According to PBEsol, MgGeN₂ (space group R3̄m) (+1% uniaxial strain along [11-20]) has a mean transverse strain ε_trans of -0.185 %.

According to r2SCAN, Ni2Zn (space group C2/m) has a number of electrons in occupied 3d states per Ni atom of 9.0, an occupied Ni 3d band center relative to the Fermi level of -1.84 eV, a number of electrons in occupied 3d states per Zn atom of 10 and an occupied Zn 3d band center relative to the Fermi level of -7.46 eV.